DFT results

Ag2 Sb1 Sc5 (I4/mcm) was studied in r2SCAN+rVV10, where its volume of the unit cell equals 694.7 Å³ and its number of atoms in the cell equals 32.
C3 Si2 Ta3 Ti2 (R3m) was studied in PET-OMAD-S (machine-learned potential), where its cell volume V (hexagonal axes) equals 384.3 Å³ and its number of formula units Z equals 3.
Within SCAN+rVV10, Fe1 Ni1 Pt2 (P2/m) is found to have a conventional cell volume of 52.75 Å³ and a number of formula units Z of 1.
LiInTe2 (P-3m1) was studied in MACE-MPA-0 (machine-learned potential), where its unit cell volume equals 109.4 Å³ and its number of formula units Z equals 1.
H4 Lu2 Te1 (R-3m) was studied in AM05, where its cell volume V (hexagonal axes) equals 259.1 Å³ and its number of formula units Z equals 3.
Within r2SCAN meta-GGA, Fe1 Ni14 Pt1 (Amm2) is found to have a conventional cell volume (32 atoms) of 352.8 Å³.
Within r2SCAN meta-GGA, VCoB8 (P21212) is found to have a unit cell volume of 148.6 Å³ and a number of atoms in the cell of 20.
Cr1 Cu3 Te4 (P-43m) was studied in HISS, where its unit cell volume equals 212.8 Å³, its number of formula units Z equals 1 and its volume per atom equals 26.60 Å³.
Within r2SCAN+rVV10, Cd3 Mg1 Te8 (R-3) is found to have a cell volume (hexagonal axes, 36 atoms) of 1093 Å³.
Within HSE12s, Ga4AlN4As (R3m) is found to have a volume of the conventional unit cell (hexagonal axes) of 387.9 Å³, a number of atoms in the cell of 30 and a volume per atom of 12.93 Å³.
Bi2 Hg1 Na1 (P4/mmm) was studied in r2SCAN+rVV10, where its cell volume equals 111.8 Å³ and its number of formula units Z equals 1.
Ba1 O1 Se1 Zn1 (P6_3mc) was studied in r2SCAN+D3(BJ), where its volume of the conventional unit cell (Z = 2) equals 181.2 Å³.